## SrCu4Zn8 [No. 139]
r²SCAN results
conventional cell volume: 386.9 Å³
number of formula units Z: 2

## Au2AgInSn [No. 187]
GGA-PBEsol results
unit-cell volume (10 atoms): 217.7 Å³
volume per atom: 21.77 Å³

## UGeTe4 [No. 36]
HSE06+D3 results
cell volume V (24 atoms): 708.5 Å³

## Ge2Si11C [Imm2]
MACE-MPA-0 (machine-learned potential) results
conventional cell volume (Z = 2): 536.5 Å³

## Hg2As3Br [No. 15]
GGA-PBEsol results
unit-cell volume (24 atoms): 602.8 Å³

## InAlSnO4 [No. 62]
r2SCAN+rVV10 results
unit cell volume: 388.1 Å³
number of formula units Z: 4

## WTi2VSe8 [No. 35]
r²SCAN results
cell volume V (Z = 2): 535.0 Å³
volume per atom: 22.29 Å³

## fergusonite yttrium orthoniobate
PET-MAD-S 1.6 (machine-learned potential) results
volume of the conventional unit cell: 295.7 Å³
number of formula units Z: 4

## TaNbAgCl12 [No. 1]
rVV10 results
volume of the conventional unit cell (15 atoms): 378.9 Å³

## MgAgGa3Sb4 [No. 215]
r2SCAN+rVV10 results
conventional cell volume: 248.9 Å³
number of atoms in the cell: 9
volume per atom: 27.66 Å³

## BiTa7V7ReO40 [No. 8]
r2SCANh results
volume of the conventional unit cell: 1830 Å³
number of formula units Z: 2
volume per atom: 16.34 Å³

## ordered GaSe0.5S0.5 [No. 187]
PET-OMat-S+D3(BJ) (machine-learned potential) results
volume of the unit cell (8 atoms): 184.3 Å³
volume per atom: 23.04 Å³

## La2Ni3Ge [P-6m2]
DFT-LDA results
cell volume: 113.3 Å³
number of atoms in the cell: 6

## In3Ga2Al2P7 [R3m]
PET-OMat-S (machine-learned potential) results
volume of the unit cell (hexagonal axes): 973.5 Å³
number of formula units Z: 3

## ordered TiSSe0.5Te0.5 [No. 156]
DFT-LDA results
unit cell volume: 117.6 Å³
number of atoms in the cell: 6

## FeAlF5 [Immm]
r2SCAN+U results
unit cell volume (Z = 2): 165.3 Å³